Crystal	Space group	System	Theory	Result
6H-ZnS(10-10) surface	-	terminated by ZnS over ZnS	r²SCAN	outward relaxation of surface S atoms relative to the slab center 0.21 Å
HgMgZnS3	Cm	-	PBEsol	isotropic aggregate V$_S$ 2.036 km/s; Debye temperature Θ$_D$ from the average sound velocity 242.4 K; orientationally averaged effective hole mass (harmonic average) 0.372 m_e
Ba$_3$Ag$_2$Sn$_9$	Immm, no. 71	-	r²SCAN	Ag-site V$_{zz}$ 2.17 ×10²¹ V/m²; Ag quadrupolar asymmetry parameter η$_Q$ 0.44
Ba$_3$Cr$_2$WO$_9$	P6$_3$/mmc, no. 194	-	HSE06	calculated smallest direct gap 3.37 eV; bandgap calculated with spin–orbit coupling (SOC) 3.21 eV